First-principles data

Within PBEsol, CeAsSb [No. 129] is found to have a bulk modulus of 79 GPa.

Ba6BiSb2P [No. 14] was studied in r2SCAN+rVV10, where its bulk modulus equals 25 GPa.